Calculated properties

With EAM (force field), we obtain for Ti4AgAl5 (space group P4/mmm) a volume of the conventional unit cell (Z = 1) of 173.6 Å³.
With LDA, we obtain for SnI2 (space group Pnma) a unit cell volume (Z = 4) of 425.9 Å³.
Calculations on HfVF6 (space group Fm-3m) with SevenNet-l3i5 (machine-learned potential) yield a cell volume V of 559.3 Å³ and a number of atoms in the cell of 32.
With r²SCAN, we obtain for Sc₅P₄Se (space group I4/m, no. 87) a volume of the unit cell (Z = 2) of 381.4 Å³.
With r²SCAN, we obtain for Ga₃TiPt₄Ge₄ (space group P4̄3m, no. 215) a unit cell volume (12 atoms) of 212.4 Å³.
Calculations on AlP (space group P4₂/mnm, no. 136) with HSE06 yield a unit cell volume (8 atoms) of 172.0 Å³.
Calculations on CsF4 (space group I-42d) with r²SCAN yield a unit-cell volume (40 atoms) of 809.2 Å³ and a volume per atom of 20.23 Å³.
Calculations on Hf₃BN₂ (space group Immm, no. 71) with HSE06 yield a unit cell volume of 148.1 Å³, a number of formula units Z of 2 and a volume per atom of 12.34 Å³.
Calculations on Al3GaAs2Sb2 (space group P3m1) with LDA yield a volume of the unit cell of 403.4 Å³, a number of formula units Z of 2 and a volume per atom of 25.21 Å³.
Calculations on SnNb₇ (space group I4/mmm, no. 139) with PBEsol yield a volume of the conventional unit cell of 286.6 Å³ and a number of formula units Z of 2.
Calculations on cubic BSb with PET-OMAD-S (machine-learned potential) yield a conventional cell volume (8 atoms) of 142.5 Å³ and a volume per atom of 17.81 Å³.
With r²SCAN, we obtain for MgF2 (space group Pnma) a unit cell volume of 139.4 Å³ and a number of atoms in the cell of 12.
Calculations on Zr₃Te₂ (space group I4/mmm, no. 139) with r²SCAN+rVV10 yield a unit cell volume of 257.4 Å³, a number of atoms in the cell of 10 and a volume per atom of 25.74 Å³.
With PBE+D3(BJ), we obtain for Sn2Se3Te (space group Pmn21) a unit cell volume (12 atoms) of 339.3 Å³.
With PBE, we obtain for Ge₆Si (space group C2/m, no. 12) a unit cell volume (Z = 4) of 651.8 Å³.
With r²SCAN, we obtain for scheelite-type ReKO₄ a volume of the unit cell (Z = 4) of 405.8 Å³ and a volume per atom of 16.91 Å³.
Calculations on Al₂ZnCo₃ (space group P4/mmm, no. 123) with r²SCAN yield a unit-cell volume (6 atoms) of 68.46 Å³.
Calculations on CdSb₂S₄ (space group C2/m, no. 12) with HSE06+D3(BJ) yield a unit cell volume (28 atoms) of 648.8 Å³ and a volume per atom of 23.17 Å³.
Calculations on θ-TaN with PBE yield a conventional cell volume of 21.84 Å³ and a number of atoms in the cell of 2.
With HSE06, we obtain for Pb₃MgS₂Se₂ (space group Pmm2, no. 25) a unit cell volume of 207.9 Å³ and a number of formula units Z of 1.
Calculations on Al₂In₂NSb₃ (space group Pmm2, no. 25) with HSE06 yield a conventional cell volume of 205.4 Å³ and a number of atoms in the cell of 8.
Calculations on Zn₂Ir₂NiCoTa₂ (space group P4̄m2, no. 115) with r²SCAN yield a cell volume (8 atoms) of 112.8 Å³.
Calculations on Al₄NPSbAs (space group I4̄, no. 82) with PBEsol yield a unit cell volume of 310.2 Å³ and a number of formula units Z of 2.
Calculations on SnZnAsSb (space group Cc, no. 9) with SG4 yield a unit cell volume of 444.3 Å³ and a number of formula units Z of 4.
Calculations on Te2AsPSe (space group C2/m) with LDA yield a unit cell volume of 490.1 Å³, a number of atoms in the cell of 20 and a volume per atom of 24.51 Å³.
With OFR2, we obtain for Cu₄Ge (space group I4/m, no. 87) a unit cell volume (Z = 2) of 119.8 Å³ and a volume per atom of 11.98 Å³.
Calculations on CdMn (space group Pm3̄m, no. 221) with MACE-MPA-0 (machine-learned potential) (remark: not the ground state) yield a unit cell volume of 35.26 Å³ and a number of atoms in the cell of 2.
With r²SCAN, we obtain for AlLiSiO₄ (space group Imma, no. 74) a unit cell volume of 233.2 Å³ and a number of atoms in the cell of 28.
Calculations on spinel Ga₂CuO₄ (space group Fd3̄m, no. 227) with MACE-MPA-0 (machine-learned potential) yield a cell volume of 600.1 Å³ and a number of atoms in the cell of 56.
With r²SCAN+rVV10, we obtain for BiInHfSe (space group P2, no. 3) a cell volume V of 2334 Å³ and a number of formula units Z of 20.
Calculations on Hf₂GeTeSe (space group R3m, no. 160) with r²SCAN+rVV10 yield a cell volume V (hexagonal axes) of 363.4 Å³ and a number of atoms in the cell of 15.
With HSE06+D3(BJ), we obtain for rhombohedral As a volume of the unit cell (hexagonal axes) of 120.9 Å³ and a number of atoms in the cell of 6.